Calculated properties

formula	symmetry	theory	result
In5PSb4	R3m	DFT (PBE)	cell volume (hexagonal axes) 1034 Å³; number of atoms in the cell 30; volume per atom 34.45 Å³
Cs3Ga3SbAs2H3	R3	PBE0-1/3	cell volume (hexagonal axes, Z = 3) 924.1 Å³
CsLiAu2F8	Imm2	PET-MAD-S 1.6 (machine-learned potential)	cell volume (24 atoms) 413.1 Å³; volume per atom 17.21 Å³
Th2MgTe	Fm-3m	DFT (PBEsol)	cell volume (16 atoms) 445.1 Å³
Tl2HgBr4	C2/m	HSE06 hybrid DFT	cell volume (Z = 2) 523.8 Å³
LuInO3	Imma	MACE-MPA-0 (machine-learned potential)	cell volume (Z = 4) 268.7 Å³; volume per atom 13.43 Å³
SrRhBi2	Immm	r2SCAN+rVV10	cell volume 869.1 Å³; number of atoms in the cell 32
ThSbSe	P4/nmm	HSEsol	cell volume (Z = 2) 155.2 Å³
CaMgSe2	R-3m	DFT-LDA	cell volume (hexagonal axes) 263.4 Å³; number of atoms in the cell 12
MgHg3O4	Pm	DFT (PBEsol)	cell volume (8 atoms) 127.9 Å³
MgFeMo2O8	C2/c	r2SCAN+U	cell volume 529.0 Å³; number of formula units Z 4
AcRhH6	R-3m	r2SCAN meta-GGA	cell volume (hexagonal axes) 242.7 Å³; number of formula units Z 3
TiW2MoS2Se6	Pmm2	rVV10	cell volume 250.8 Å³; number of formula units Z 1; volume per atom 20.90 Å³
Nb2W4C3N3	P3m1	r2SCAN+D3(BJ)-ATM+SOC	cell volume 126.5 Å³; number of atoms in the cell 12
BaYSe2F	P4/mmm	BEEF-vdW	cell volume 139.9 Å³; number of formula units Z 1
Cd2HgS2Se	Imm2	Stillinger-Weber (force field)	cell volume (12 atoms) 310.5 Å³
GaIn3As4	P-3m1	SevenNet-l3i5 (machine-learned potential)	cell volume (8 atoms) 186.7 Å³
Rh3Co7	Amm2	SevenNet-l3i5 (machine-learned potential)	cell volume 238.6 Å³; number of formula units Z 2
Cu5Ga	Cmmm	MACE-MPA-0 (machine-learned potential)	cell volume 149.3 Å³; number of formula units Z 2
Zr2Ru6B	Fm-3m	DFT (PBEsol)	cell volume (Z = 4) 507.6 Å³; volume per atom 14.10 Å³
Mg2La8In	C2/m	r2SCAN meta-GGA	cell volume (22 atoms) 755.7 Å³; volume per atom 34.35 Å³
Rh3Sn	I4/mmm	r2SCAN meta-GGA	cell volume 121.0 Å³; number of atoms in the cell 8
Cu2O	Cmcm	DFT (PBEsol)	cell volume (12 atoms) 153.4 Å³
fluorite-type CoSi2	-	r2SCAN+rVV10	cell volume 149.5 Å³; number of atoms in the cell 12; volume per atom 12.45 Å³
Cs2InYBr6	Fm-3m	MACE-MPA-0 (machine-learned potential)	cell volume 1757 Å³; number of atoms in the cell 40
Pt5Ge	P-1	HSE12s	cell volume (Z = 1) 90.86 Å³; volume per atom 15.14 Å³
Ta8NiSi3	P422	MACE-MPA-0 (machine-learned potential)	cell volume 192.5 Å³; number of formula units Z 1
CH3N3O2Se	P-1	rVV10	cell volume 235.8 Å³; number of atoms in the cell 20
La3CoIn	Pm-3m	r2SCAN meta-GGA	cell volume (Z = 1) 149.0 Å³; volume per atom 29.81 Å³
Co4B6O13	I-43m	PBE+U	cell volume (46 atoms) 428.3 Å³; volume per atom 9.310 Å³
Sb2Te3	Pnma	r2SCAN+rVV10	cell volume 673.4 Å³; number of atoms in the cell 20; volume per atom 33.67 Å³
Fr2LuAgI5Br	I4mm	DFT (PBEsol)	cell volume 798.8 Å³; number of formula units Z 2; volume per atom 39.94 Å³